At the r2SCAN+rVV10 level, TlNb₁₂Te₁₆ (Cm) shows a unit cell volume of 1462 Å³, a number of formula units Z of 2 and a volume per atom of 25.21 Å³.

According to r2SCAN+rVV10, Ba₂PtGe₂Si (Pmm2) has a unit cell volume (6 atoms) of 158.0 Å³.

According to rev-vdW-DF2, Sc₂Rh₄PbAl (P4/mmm) has a unit cell volume of 129.9 Å³ and a number of formula units Z of 1.

According to SevenNet-0 (machine-learned potential), Sc2O2Se (I4/mmm) has a unit cell volume of 149.8 Å³ and a number of formula units Z of 2.

According to HSE12s, La₂Ir₂RhHg (C2/m) has a unit cell volume of 239.5 Å³ and a number of atoms in the cell of 12.

At the PET-OMat-S (machine-learned potential) level, Na₂BiSbTe₄ (C2/m) shows a unit cell volume of 528.9 Å³ and a number of atoms in the cell of 16.

At the PET-OMAD-S (machine-learned potential) level, Hf₂NbGe (P4/mmm) shows a unit cell volume (4 atoms) of 74.31 Å³ and a volume per atom of 18.58 Å³.

At the DFT-HSE06 level, Zn₉GeF₂₀ (C2/m) shows a unit cell volume (60 atoms) of 728.4 Å³.

At the DFT (LDA) level, PbMg₄Se₅ (Imm2) shows a unit cell volume (Z = 2) of 548.2 Å³ and a volume per atom of 27.41 Å³.

According to DFT-PBEsol, Pd₂AuAl (P4/mmm) has a unit cell volume of 59.30 Å³ and a number of atoms in the cell of 4.

According to DFT-r2SCAN, Ta₂Co (I4/mcm) has a unit cell volume of 183.9 Å³ and a number of atoms in the cell of 12.

At the DFT-PBE level, Cs₂LiVS₄ (Fddd) shows a unit cell volume of 2043 Å³, a number of formula units Z of 8 and a volume per atom of 31.93 Å³.

At the DFT-r2SCAN level, Rb₂B₂SeS₅ (P2₁) shows a unit cell volume (20 atoms) of 489.3 Å³ and a volume per atom of 24.46 Å³.

At the r2SCAN+U level, Cs2BaU2O7 (I4/mmm) shows a unit cell volume of 461.5 Å³ and a number of atoms in the cell of 24.

At the DFT (LDA) level, WAg₂Ni (Pmmm) shows a unit cell volume of 57.51 Å³ and a number of formula units Z of 1.

At the DFT-PBEsol level, Mg2Zn4S4TeSe (Cm) shows a unit cell volume of 535.3 Å³, a number of formula units Z of 2 and a volume per atom of 22.30 Å³.

At the DFT-r2SCAN level, ordered Hg₀.₅Cd₀.₅S (Cm) shows a unit cell volume (16 atoms) of 411.3 Å³.

According to r2SCAN+rVV10, NaPbI₃ (P3m1) has a unit cell volume of 197.2 Å³, a number of formula units Z of 1 and a volume per atom of 39.45 Å³.

At the MACE-MPA-0+D3(BJ) (machine-learned potential) level, Li2PTaO6 (R3) shows a unit cell volume (hexagonal axes) of 286.3 Å³ and a number of atoms in the cell of 30.

At the PET-MAD-S 1.6 (machine-learned potential) level, NaGa₃Al (P6/mmm) shows a unit cell volume (10 atoms) of 194.5 Å³ and a volume per atom of 19.45 Å³.

According to DFT-r2SCAN, NaTiTaSi₂O₈(SO₄) (Cc) has a unit cell volume (Z = 4) of 972.7 Å³.

At the SevenNet-0 (machine-learned potential) level, ordered Ti₀.₅Zr₀.₅O₂ (Cmmm) shows a unit cell volume of 144.2 Å³ and a number of atoms in the cell of 12.

According to r2SCAN+U, Fe(PO₄)F (C2/c) has a unit cell volume (28 atoms) of 340.2 Å³ and a volume per atom of 12.15 Å³.

According to GFN1-xTB (tight binding), W2Mo2S7Se (P3m1) (remark: doubtful: it relaxed to a cell whose proportions differ from the given one's by over 8%) has a unit cell volume of 210.1 Å³ and a number of formula units Z of 1.